orthorhombic ZnBe₂O₃ (space group Cmc2₁, No. 36)
functional: HSE06 hybrid DFT
net magnetisation: 0.00 μB per formula unit

trigonal Fe₂N₃ (space group P3̄m1, No. 164)
functional: DFT (PBE)
remark: another spin order may be lower
magnetic moment: 4.32 μB per formula unit

La2Ta2C3 (space group C2/m)
functional: r2SCAN meta-GGA
remark: the magnetic order is undecided
magnetic moment: 0.25 μB/formula unit

rhombohedral K₄Au₇Ge₂ (space group R3̄m, No. 166)
functional: r2SCAN meta-GGA
magnetic moment: 0.00 μB per formula unit

orthorhombic BiScO₄ (space group Cmmm, No. 65)
functional: r²SCAN+rVV10
total magnetic moment: 0.00 μB/formula unit

CaCoC (space group P21/c)
functional: r2SCAN meta-GGA
net moment per formula unit: 0.00 μB

rhombohedral Mg₂RhZn₃ (space group R3̄m, No. 166)
functional: r²SCAN+rVV10
total spin moment: 0.00 μB per formula unit

monoclinic Hf₂VSnSe₈ (space group P2/m, No. 10)
functional: rVV10
remark: not the ground state
magnetic moment: 0.91 μB per formula unit